Computed values

| compound | space group | theory | result |
|---|---|---|---|
| YLuTaNbO8 | P2 | DFT (r2SCAN) | unit cell volume 144.9 Å³; number of atoms in the cell 12 |
| NbMo2 | I4/mmm | PET-OMAD-S (machine-learned potential) | unit cell volume (6 atoms) 95.93 Å³ |
| In8P3Sb5 | Cm | DFT (r2SCAN) | unit cell volume 1007 Å³; number of atoms in the cell 32 |
| Zr5Sb3 | P63/mcm | r2SCAN+rVV10 | unit cell volume (Z = 2) 357.6 Å³ |
| CrRu3 | P63/mmc | DFT (r2SCAN) | unit cell volume 107.3 Å³; number of atoms in the cell 8 |
| MgCdSSe | Pmm2 | vdW-DF3-opt1 | unit cell volume (4 atoms) 101.0 Å³; volume per atom 25.25 Å³ |
| BaAt2 | P-3m1 | rev-vdW-DF2 | unit cell volume 162.1 Å³; number of atoms in the cell 3; volume per atom 54.02 Å³ |
| Y2Fe2Ga2C | C2/m | DFT (r2SCAN) | unit cell volume (Z = 2) 235.8 Å³; volume per atom 16.84 Å³ |
| CsLi2Cl3 | Cmcm | r2SCAN+rVV10 | unit cell volume 615.1 Å³; number of atoms in the cell 24 |
| Mo3Ru2Cu3 | P-4m2 | r2SCAN+SOC | unit cell volume (8 atoms) 109.4 Å³ |
| K4AgAuBi2 | C2/m | DFT-PBE | unit cell volume (16 atoms) 587.9 Å³ |
| TaAu5 | P4/mmm | DFT (r2SCAN) | unit cell volume 105.1 Å³; number of atoms in the cell 6 |